Computed values

Task: estimate the HSE06 result for Rb$_{3}$AsSe$_{4}$ (space group I-43m).
Answer: theoretical lowest direct band-gap energy E$_{dir}$ 2.513 eV

Q: What does r²SCAN give for Fe$_{3}$Zr$_{5}$ (space group P4/mmm)?
A: The energy width ΔE of the hyperbolic window is 0.00 eV and the average imaginary part of the interband relative permittivity (800–2500 nm) is 40.